Simulation summary

Within r2SCAN, Ga2Hf2Zr (P4/mbm) is found to have a net moment of 0.00 μB per formula unit.

CCoMnSe (Pmn21) was studied in r2SCAN (remark: another spin order may be lower), where its net magnetic moment equals 2.00 μB/formula unit.